First-principles data

- CuAsF5 (space group #15): r2SCAN+U+rVV10 largest magnetic moment from the spin density integrated over an atomic sphere 0.79 Bohr magnetons, average spin splitting in the highest 1 eV of occupied states 0.037 eV, average spin splitting in the lowest 1 eV of unoccupied states 0.006 eV, E(best non-AM order) − E(best AM order) 0.0 meV per magnetic atom
- KCu2Mg2V3O12 (space group #15): r2SCAN+U largest magnetic moment from the spin density integrated over an atomic sphere 0.74 Bohr magnetons
- AgCmTe2 (space group #113): r2SCAN+rVV10 largest magnetic moment from the spin density integrated over an atomic sphere 6.80 Bohr magnetons, E(best non-AM order) − E(best AM order) -5.6 meV per magnetic atom
- AgMgUS4 (space group #74): DFT-r2SCAN largest magnetic moment from the spin density integrated over an atomic sphere 1.23 Bohr magnetons, E(best non-AM order) − E(best AM order) -3.9 meV per magnetic atom
- BaMgCo2F8 (space group #2): r2SCAN+U largest magnetic moment from the spin density integrated over an atomic sphere 2.58 Bohr magnetons
- HfCrB4 (space group #65): DFT-r2SCAN largest magnetic moment from the spin density integrated over an atomic sphere 1.20 Bohr magnetons
- VPd3Au2 (space group #65): DFT-r2SCAN largest magnetic moment from the spin density integrated over an atomic sphere 1.78 Bohr magnetons
- MnV4O12 (space group #1): r2SCAN+U largest magnetic moment from the spin density integrated over an atomic sphere 2.51 Bohr magnetons
- MoCr2Ir5 (space group #42): DFT-r2SCAN largest magnetic moment from the spin density integrated over an atomic sphere 2.50 Bohr magnetons, average spin splitting in the highest 1 eV of occupied states 0.071 eV, average spin splitting in the lowest 1 eV of unoccupied states 0.052 eV, E(best non-AM order) − E(best AM order) 12 meV per magnetic atom
- PdInIrO6 (space group #163): DFT-r2SCAN largest magnetic moment from the spin density integrated over an atomic sphere 0.76 Bohr magnetons
- RbTlFeBr4 (space group #4): r2SCAN+U+rVV10 largest magnetic moment from the spin density integrated over an atomic sphere 3.52 Bohr magnetons, average spin splitting in the highest 1 eV of occupied states 0.008 eV, average spin splitting in the lowest 1 eV of unoccupied states 0.004 eV, E(best non-AM order) − E(best AM order) -0.1 meV per magnetic atom
- NaNpBr4 (space group #74): r2SCAN+U largest magnetic moment from the spin density integrated over an atomic sphere 3.76 Bohr magnetons, average spin splitting in the highest 1 eV of occupied states 0.011 eV, average spin splitting in the lowest 1 eV of unoccupied states 0.008 eV, E(best non-AM order) − E(best AM order) 0.0 meV per magnetic atom
- Mg4MnS5 (space group #12): DFT-r2SCAN largest magnetic moment from the spin density integrated over an atomic sphere 4.39 Bohr magnetons
- FePt9Sn2 (space group P4/mmm): DFT-r2SCAN largest magnetic moment from the spin density integrated over an atomic sphere 3.68 Bohr magnetons
- MnZrI6 (space group #163): r2SCAN+U+rVV10 largest magnetic moment from the spin density integrated over an atomic sphere 4.61 Bohr magnetons
- NaMn6(P3O10)(P2O7)2 (space group #11): r2SCAN+U largest magnetic moment from the spin density integrated over an atomic sphere 4.27 Bohr magnetons, E(best non-AM order) − E(best AM order) -1.0 meV per magnetic atom